Computed values

PBEsol gives hexagonal MgS (No. 186) a cell volume V (Z = 4) of 180.2 Å³. LDA predicts that rhombohedral HgZnSe2 (No. 160) has a unit cell volume (hexagonal axes) of 297.6 Å³ and a number of formula units Z of 3. PET-OMAD-S (machine-learned potential) gives Sn2BAs (Cmcm) a conventional cell volume of 316.2 Å³, a number of formula units Z of 4 and a volume per atom of 19.76 Å³. optB88-vdW predicts that antifluorite Na2O has a unit cell volume of 169.1 Å³ and a number of atoms in the cell of 12. rMS-RPBEl gives tetragonal TiIrAg2 (No. 123) a unit cell volume of 63.33 Å³, a number of atoms in the cell of 4 and a volume per atom of 15.83 Å³. PBE0 predicts that stannite Cu2CdSnS4 (I-42m) has a conventional cell volume of 343.5 Å³ and a number of formula units Z of 2. r2SCAN+rVV10 predicts that Ba4GaSn3 (Pmm2) has a unit cell volume of 306.2 Å³ and a number of atoms in the cell of 8. PBEsol predicts that 10H-SiC (No. 156) has a conventional cell volume of 207.8 Å³ and a number of formula units Z of 10.